DFT results

Task: estimate the r²SCAN+rVV10 and r²SCAN result for Cd3BeTe4 (P-43m).
Answer: largest thickness-shear coupling k² 0.1 %, maximum e_31,f of a clamped film 0.06 C m⁻² and largest piezoelectric energy harvesting (PEH) figure of merit 0 GPa

Q: What does r²SCAN+rVV10 with HSE06 band edges give for a Hg antisite on the Mg site in Mg2HgTe3 (Cc) (site 4a at 0 0.08 0, in the growth that favours it most) (remark: further charges may be stable)?
A: The defect formation energy at mid-gap is -0.01 eV.

Task: estimate the DD-RSH-CAM with spin-orbit coupling result for RbHf2Sb3O12 (R-3c).
Answer: calculated bandgap 7.19 eV

Task: estimate the r²SCANh result for Hg5Se4Te (R3m) (+1.5% biaxial strain in the (0001) plane).
Answer: calculated bandgap 0.00 eV